tetragonal Ta4HgTe2 in I4/mmm by DFT (r2SCAN) → unit cell volume (Z = 2) 322.4 Å³
monoclinic ordered Cs2CaTe0.5S1.5 in Cm by DFT (PBEsol) → unit cell volume (20 atoms) 787.0 Å³
monoclinic SbSBr (antimony sulfobromide) in C2/m by MACE-MPA-0+D3(BJ) (machine-learned potential) → unit cell volume (12 atoms) 329.1 Å³
TiO2 in P6222 by rigid-ion Morse (force field) → unit cell volume (Z = 3) 172.7 Å³